First-principles data

beta-MgAgSb (P4/nmm) by DFT-r2SCAN → total spin moment per formula unit 0.00 μB
PtTaS2 (P63/mmc) by DFT-r2SCAN → total spin moment per formula unit 0.00 μB
Li4CdZnIn4Se4S6 (P21/m) by DFT-r2SCAN → total spin moment per formula unit 0.00 μB
ScMnIr (Imma) by DFT-r2SCAN → total spin moment per formula unit 0.00 μB
NiIr₂O₆ (P321) by r2SCAN+U → total spin moment per formula unit 1.73 μB
Ti₈Fe₆IrRh (I4/mmm) by OFR2 (remark: another spin order may be lower) → total spin moment per formula unit 1.57 μB
LiTl3Br6 (Fm-3m) by r2SCAN+rVV10 → total spin moment per formula unit 0.00 μB
Th₂CS₂ (P3̄m1) by r2SCAN+rVV10 → total spin moment per formula unit 0.00 μB
YMg₃Rh (P2₁/m) by DFT-r2SCAN → total spin moment per formula unit 0.00 μB
Ta3Mn2 (P4/mmm) by DFT-r2SCAN → total spin moment per formula unit 0.00 μB
Ta2Nb3As2P3 (P63/mmc) by DFT-r2SCAN → total spin moment per formula unit 0.00 μB
CuGa3O6 (P21/c) by DFT-r2SCAN → total spin moment per formula unit 0.00 μB
YMgGaO₄ (Pnma) by DFT-r2SCAN → total spin moment per formula unit 0.00 μB
CaSi₄O₉ (P2₁/c) by DFT-r2SCAN → total spin moment per formula unit 0.00 μB
Li₂MnN₂ (P3̄m1) by DFT-PBEsol (remark: other calculations of this phase find no net moment) → total spin moment per formula unit 3.00 μB
Mo₅CoRh₆ (Immm) by DFT-r2SCAN → total spin moment per formula unit 1.87 μB
TiMnAl₂ (P4/mmm) by DFT-r2SCAN (remark: the magnetic order is undecided) → total spin moment per formula unit 3.07 μB
MnAl₂Pb₃ (R3̄c) by DFT-PBE (remark: another spin order may be lower) → total spin moment per formula unit 4.31 μB
Cs₃Li₂Pb₂Cl₁₃ (C2) by r2SCAN+rVV10 → total spin moment per formula unit 0.00 μB
LaPrSc2Pt4Ge4 (C2/m) by DFT-PBEsol (remark: another spin order may be lower) → total spin moment per formula unit 2.05 μB
Fe₇Pt (I4/mmm) by DFT-HSE06 (remark: another spin order may be lower) → total spin moment per formula unit 20.52 μB
Pd₃SnP₁₆F₄₈ (R3m) by r2SCAN+rVV10 (remark: the magnetic order is undecided) → total spin moment per formula unit 2.00 μB
TbNiBi (F4̄3m) by HISS (remark: other calculations of this phase find no net moment) → total spin moment per formula unit 6.00 μB
BaOsSbO₆ (P312) by MS2 (remark: another spin order may be lower) → total spin moment per formula unit 2.99 μB
CaNiAs2 (Cmcm) by DFT-r2SCAN → total spin moment per formula unit 0.00 μB
MgBe₃Te₂Se₂ (Pmn2₁) by r2SCAN+rVV10 → total spin moment per formula unit 0.00 μB
NaFe4In5Mo6O32 (P1) by r2SCAN+U (remark: the magnetic order is undecided) → total spin moment per formula unit 1.98 μB
Rb2NaCrF6 (Fm-3m) by PBE+U → total spin moment per formula unit 3.0 μB
MgCdZn₂Se₄ (I4̄) by DFT-HSE06 → total spin moment per formula unit 0.00 μB
PtZrVTe₆ (Cm) by r2SCAN+rVV10 (remark: another spin order may be lower) → total spin moment per formula unit 1.66 μB
Cr₃SnO₈ (C2/m) by DFT (LDA) (remark: another spin order may be lower) → total spin moment per formula unit 6.0 μB
BaHf4N6 (Cmmm) by DFT-r2SCAN → total spin moment per formula unit 0.00 μB